DFT results

Task: estimate the PBEsol result for Ni2Au3CuSn6 (P-31m).
Answer: density of states within about 0.4 eV of the Fermi energy 0.409 states/eV per atom

Q: What does r2SCAN give for body-centered tetragonal Sn (I4/mmm, #139)?
A: The ρ is 7.22 g/cm^3, the E_compound − E_competing phases is 234 meV/atom, the cohesive energy of the solid is 2.99 eV per atom and the Fermi-level density of states is 0.50 per eV per atom.
Measurements on Sn (I41/amd) find a cohesive energy of 3.12 eV per atom (heats of formation). Measurements on Sn (white, tetragonal, I41/amd) find a density of 7.31 g/cm³ (298 K).

Task: estimate the r2SCAN result for Cd2Ca2As3 (C2/m, #12).
Answer: average net Bader charge per Ca atom 1.45 e, average net Bader charge per Cd atom 0.41 e and average net Bader charge per As atom -1.24 e

Task: estimate the HSE06 result for AgSb2O6 (C2/m).
Answer: largest magnitude of the magnetisation integrated over one Ag-centred atomic sphere 0.56 μ_B

Q: What does r2SCAN+rVV10 give for Cr5KTe8 (C2/m, #12)?
A: The Bader volume averaged over K sites is 24.4 Å^3, the Bader volume averaged over Cr sites is 12.2 Å^3 and the Bader volume averaged over Te sites is 36.4 Å^3.

Task: estimate the SevenNet-l3i5 (machine-learned potential) result for UKF6 (R-3, #148) (remark: without LO-TO splitting).
Answer: maximum zone-center phonon frequency (no LO-TO splitting) 569 cm^-1

Task: estimate the r2SCAN result for V3CP (Cmcm).
Answer: V 3d PDOS per atom integrated over occupied states 4.0, vanadium 3d band centre (filled states only, Fermi level at zero) -2.71 eV, C 2p PDOS per atom integrated over occupied states 3.3, carbon 2p band centre (filled states only, Fermi level at zero) -4.61 eV, P 3p PDOS per atom integrated over occupied states 3.7 and phosphorus 3p band centre (filled states only, Fermi level at zero) -5.22 eV

Q: What does r2SCAN give for InPd4Y2Ge3 (P-4m2, #115)?
A: The ε2^inter(0.5 eV) is 63, the ε2^inter(0.75 eV) is 35, the ε2^inter(1 eV) is 26, the ε2^inter(1.25 eV) is 19, the ε2^inter(1.5 eV) is 14 and the ε2^inter(2 eV) is 11.

Q: What does r2SCAN+rVV10 give for TaInS2 (P63/mmc, #194)?
A: The zz component of the In electric-field-gradient tensor in its principal axis system is 11.3 ×10²¹ V/m², the asymmetry parameter of the electric field gradient at In is 0.00, the In NQCC (absolute value) is 210 MHz, the highest In NQR frequency is 35.1 MHz, the zz component of the Ta electric-field-gradient tensor in its principal axis system is -8.45 ×10²¹ V/m² and the asymmetry parameter of the electric field gradient at Ta is 0.00.

Q: What does r2SCAN give for the point defect Ga_{Rh} (q = 0) (next to 2 Ga, 2 Pt and 8 Rh) in GaPtRh6 (C2/m, #12) (simulation box of 32 atoms)?
A: The density of states within about 0.4 eV of the Fermi energy is 1.085 states/eV per atom.

Task: estimate the r2SCAN+U result for Cr3MnP6Te2O24 (P1, #1).
Answer: E_hull 95 meV/atom, ρ 3.80 g/cm^3 and heat of formation with spin-orbit effects included -2.158 eV per atom

Task: estimate the N12-SX result for the (10-11) surface of Rb2HfCl6 (R-3) (11.6 Å film).
Answer: surface EA 2.1 eV

Task: estimate the BEEF-vdW result for Al2Hg2CaBa (P-3m1, #164).
Answer: density of states within about 0.2 eV of the Fermi energy 0.442 states/eV per atom, Hill-averaged shear modulus GH 27.14 GPa, Hill-averaged Young's modulus 65.68 GPa, elastic stiffness coefficient c11 91.45 GPa, elastic stiffness coefficient c12 20.27 GPa and elastic stiffness coefficient c13 17.12 GPa

Q: What does HSE06+SOC give for hole carriers in β-TiLi2O3?
A: The 600 K Seebeck coefficient when doped to 1e+18 carriers per cubic centimeter is 790 μV K⁻¹, the 600 K Seebeck coefficient when doped to 1e+19 carriers per cubic centimeter is 592 μV K⁻¹, the 600 K Seebeck coefficient when doped to 1e+20 carriers per cubic centimeter is 394 μV K⁻¹ and the 600 K Seebeck coefficient when doped to 1e+21 carriers per cubic centimeter is 204 μV K⁻¹.

Q: What does r2SCAN give for HfSnO4 (I-4m2)?
A: The lowest zone-center optical phonon frequency (negative if imaginary) is 132.7 cm^-1, the directionally averaged lattice thermal conductivity κL at 300 K is 21.80 W/(m K), the lattice contribution to the thermal conductivity normal to the c axis at 300 K is 26.35 W/(m K), the κph ∥ c at 300 K is 12.70 W/(m K) and the mean phonon thermal conductivity κph at 300 K, excluding phonon-isotope scattering is 22.09 W/(m K).

Q: What does PBEsol give for TiCaF6 (R-3, #148)?
A: The lowest zone-center optical phonon frequency (negative if imaginary) is 20.28 cm^-1.

Q: What does HSE06 give for Na2K3RbAs2 (P3m1, #156)?
A: The lowest zone-center optical phonon frequency (negative if imaginary) is 49.74 cm^-1.

Task: estimate the r2SCAN result for ZnRhSc2 (Pmma, #51).
Answer: average net Bader charge per Sc atom 1.52 e, average net Bader charge per Rh atom -1.81 e and average net Bader charge per Zn atom -1.22 e

Q: What does r2SCAN+rVV10 give for BaAl2Se4 (Cccm)?
A: The volume per atom is 29 A^3/atom.

Task: estimate the r2SCAN result for Sr3B2O6 (R-3c, #167).
Answer: average on-site harmonic force constant for strontium 136 N/m, average on-site harmonic force constant for boron 591 N/m and average on-site harmonic force constant for oxygen 282 N/m

Q: What does r2SCAN give for Cd2AsO4F (C2/c, #15)?
A: The C11 is 132 GPa, the C12 is 73.1 GPa, the C13 is 76.0 GPa, the C22 is 159 GPa, the C23 is 63.1 GPa and the C33 is 130 GPa.

Task: estimate the r2SCAN result for Am2RbF8 (C2/m, #12).
Answer: nearest-neighbour Am–F distance 2.28 Å and nearest-neighbour Rb–F distance 2.86 Å

Q: What does r2SCAN with HSE06 band edges give for AlGaSb2(001) covered by ZrB2 (remark: this method failed a lab check: a barrier's change between two contacts on one III–V crystal; this method failed a lab check: a barrier's change between two nitrides or other such compounds on Si or Ge)?
A: The electron Schottky barrier is 0.57 eV and the hole Schottky barrier is 0.27 eV.

Task: estimate the PBEsol result for MgSrO2 (P4/mmm, #123).
Answer: lowest zone-center optical phonon frequency (negative if imaginary) -228.0 cm^-1

Task: estimate the r2SCAN+rVV10 result for SrTl2GeO4 (Pmn21, #31).
Answer: energy per unit area required to peel a layer from the bulk 15.1 meV Å⁻², exfoliation energy E_exf 37 meV/atom, E_exf (lower-energy stacking) 25.2 meV Å⁻² and IE (monolayer) 5.34 eV

Task: estimate the r2SCAN+rVV10 shifted to the HSE06 gap result for Tl3IBrF (P21/m).
Answer: refractive index at 589 nm at 35° to the c axis 2.41, principal refractive index at 589 nm (50° from a) 2.45 and nb(589 nm) 2.58

Q: What does Boltzmann equation in PET-MAD, on a structure that the potential relaxed and DFT didn't give for Sn2CaN2 (R-3m, #166) (temperature: 300)?
A: The relative weight of the Wigner coherence term in κ_lat at 300 K (BTE with an ML interatomic potential) is 1.65 %, the 4-phonon scattering normalised by total scattering for heat-transporting modes at 300 K (phonon Boltzmann equation, MLFF) is 5.1 %, the MLIP-BTE mean free path Λ50 at 50% thermal conductivity accumulation at 300 K is 26.1 nm, the 300 K lattice thermal conductivity (LTC) along a from the Peierls–Boltzmann equation using a machine-learned potential is 12.07 W/(m K), the MLIP-BTE κl ∥ b at 300 K is 12.07 W/(m K) and the c-axis lattice thermal conductivity at 300 K from the Boltzmann transport equation with a machine-learned potential is 3.80 W/(m K).

Q: What does r2SCAN give for Zn5Cu5Zr2 (Pmmm, #47)?
A: The optical absorption per unit volume of a small spherical particle in water between 400 and 700 nm is 20 μm²/μm³ and the optical absorption per unit volume of a small spherical particle in water between 700 and 1350 nm is 4.6 μm²/μm³.

Task: estimate the SevenNet-0+D3(BJ) (machine-learned potential) result for Bi3SbS4Br4 (P1, #1) (biaxially strained by +2.4% in the (100) plane, cell otherwise fixed).
Answer: lowest zone-center optical phonon frequency (negative if imaginary) 28.90 cm^-1

Q: What does SCAN give for the point defect O_{i} (q = 0) in Al7As5Sb2 (I-4m2, #119) (28-atom supercell, elemental reference states) (remark: doubtful: it includes the strain energy of another functional's geometry)?
A: The defect formation enthalpy ΔHf is -2.3 eV.

Q: What does r2SCAN+U give for NpCdCsI6 (C2, #5)?
A: The saturation magnetisation μ_0M_s is 0.099 T.

Q: What does r2SCAN+rVV10 give for U3ZnRb2S8 (R3m, #160)?
A: The E_hull is 93 meV/atom, the cohesive energy of the solid is 4.84 eV per atom, the ρ is 4.50 g/cm^3 and the heat of formation with spin-orbit effects included is -1.559 eV per atom.